{"compound": "Al4PAs2Sb", "space_group": "I-4", "method": "DFT-PBEsol", "volume per atom [Å3/atom]": 23.6}
{"compound": "Ba6Mg7H26", "space_group": "Immm", "system": "at 300 K", "method": "DFT (r2SCAN)", "50% quantile of the κ_L-weighted phonon frequency distribution for a 100 nm grain size [cm⁻¹]": 54, "90% quantile of the κ_L-weighted phonon frequency distribution for a 100 nm grain size [cm⁻¹]": 285}
{"compound": "NaCmMo₂O₈", "space_group": "I-4", "method": "DFT (r2SCAN)", "2p orbital population per O atom (occupied states)": 4.8, "VBM-referenced center of mass of the occupied O 2p partial DOS [eV]": -2.52}
{"compound": "YAsO₃", "space_group": "R3m", "method": "DFT (LDA)", "volume per atom [Å3/atom]": 16.5}
{"compound": "NbCoNiZn", "space_group": "F-43m", "method": "DFT (r2SCAN)", "reflectance (λ = 450 nm) [%]": 52, "reflectance (λ = 550 nm) [%]": 49, "reflectance (λ = 633 nm) [%]": 61, "reflectance (λ = 650 nm) [%]": 61}
{"compound": "Zr₂PdGa", "space_group": "P4/mmm", "method": "SevenNet-l3i5 (machine-learned potential)", "remark": "doubtful: it relaxed to a cell whose proportions differ from the given one's by over 8%", "volume per atom [Å3/atom]": 18.8}
{"compound": "Na2Hf2ZrS6", "space_group": "C2/m", "method": "DFT (r2SCAN)", "magnitude of C_Q(Hf) [MHz]": 479, "highest Hf NQR frequency [MHz]": 102, "EFG V_zz (Zr) [×10²¹ V/m²]": -1.72, "Zr quadrupolar asymmetry parameter η_Q": 0.44, "magnitude of C_Q(Zr) [MHz]": 7.33, "highest Zr NQR frequency [MHz]": 2.13}
{"compound": "CaTe₂O₅", "space_group": "P2₁/c", "system": "tellurium-on-calcium antisite", "method": "r2SCAN with HSE06 band edges", "remark": "further charges may be stable", "(−1/−2) level relative to the valence band maximum [eV]": 3.52, "(−1/−2) level's depth below the conduction band minimum [eV]": 1.19}
{"compound": "Hg₂Pb₄SeTe₅", "space_group": "P3m1", "method": "WC", "volume per atom [Å3/atom]": 39.9}
{"compound": "Ca₃SeS₂", "space_group": "P-3m1", "system": "fluorine dopant on a sulfur site, at the chemical potential limit most favorable to the defect", "method": "r2SCAN with HSE06 band edges", "formation energy ΔE_f with the Fermi level at the center of the bandgap [eV]": -0.18}
{"compound": "NaLi₂BiBr₆", "space_group": "R3", "method": "AM05", "hole eff. mass (directional harmonic avg.) [m₀]": 1.772}
{"compound": "Ta3O7F", "space_group": "Cmmm", "system": "(010) surface, ending in O over Ta", "method": "DFT (r2SCAN)", "Δz of surface O (positive away from the slab center) [Å]": 0.21}
{"compound": "BaAl₂ZrO₆", "space_group": "R32", "system": "using the BaAl₂TiO₆ cell parameters", "method": "GW (G₀W₀@r2SCAN)", "theoretical minimum direct energy gap [eV]": 4.838}
{"compound": "AuPSe₄", "space_group": "P-1", "method": "r2SCAN+rVV10", "EFG V_zz (P) [×10²¹ V/m²]": -1.10, "P quadrupolar asymmetry parameter η_Q": 0.42}
{"compound": "ScZrPtZn", "space_group": "Pmmm", "method": "DFT (r2SCAN)", "⟨V_Bader⟩(Sc) [Å³]": 11.0, "⟨V_Bader⟩(Zr) [Å³]": 14.7, "⟨V_Bader⟩(Pt) [Å³]": 27.5, "⟨V_Bader⟩(Zn) [Å³]": 19.8}
{"compound": "Rb₂DyTmSe₄", "space_group": "P2/m", "method": "r2SCAN+rVV10", "valence-band separation E_v1 − E_v2 [eV]": 0.00}
{"compound": "CuAu-ordered In₀.₅Ga₀.₅P", "space_group": "P-4m2", "system": "Ga 2p3/2 level", "method": "hybrid DFT (HSE06)", "VBM-referenced binding energy (BE) [eV]": 1113.63}
{"compound": "Rb₄PtO₄", "space_group": "C2/m", "method": "r2SCAN shifted to the HSE06 gap", "theoretical blueshift of the absorption onset from the bandgap [eV]": 0.02, "threshold energy for direct absorption of 10 per micrometer [eV]": 1.80, "coefficient of direct absorption for 589 nm light [per μm]": 2.4, "ideal solar cell efficiency η (thickness L = 0.5 μm, direct absorption) [%]": 23.8}
{"compound": "RuZn₁₅", "space_group": "P-6m2", "method": "DFT (r2SCAN)", "4d orbital population per Ru atom (occupied states)": 8.1, "band center ε_4d − E_F of occupied Ru states [eV]": -1.98, "3d orbital population per Zn atom (occupied states)": 10, "band center ε_3d − E_F of occupied Zn states [eV]": -7.92}
{"compound": "Rb2SiF6", "space_group": "Fm-3m", "system": "(111) surface", "method": "HSE06, as a correction to r2SCAN+rVV10", "surface ionization energy I from DFT-HSE06 [eV]": 9.27, "E_vac − E_C (HSE06) [eV]": -0.53}
{"compound": "Ca₃Mg₂Cu₂Sb₄", "space_group": "P-3m1", "method": "r2SCAN+rVV10", "effective hole mass parallel to the ab plane [m₀]": 0.15, "c-axis hole mass m_h,c [m₀]": 2.4}
{"compound": "VO2", "space_group": "P-1", "system": "at 300 K", "method": "r2SCAN+U", "cubic anharmonic force as a percentage of the harmonic force at classical thermal displacements": 15, "four-phonon percentage of the total scattering rate of heat-carrying phonons": 11, "percent of lattice heat conduction due to interband phonon tunneling": 16}
{"compound": "Mg₂Rh₅ZnB₂", "space_group": "P4/mbm", "method": "DFT (r2SCAN)", "ρ × λ (worst axis) [×10⁻¹⁶ Ω m²]": 26.2}
{"compound": "Mn₃FeGe₃", "space_group": "Cm", "method": "DFT (r2SCAN)", "site magnetic moment (max.) [Bohr magnetons]": 3.50, "spontaneous magnetization [T]": 0.00, "magnitude of the spin polarization at the Fermi level [%]": 0.00, "energy by which FM order is favored over the best competing order [meV per magnetic atom]": -7}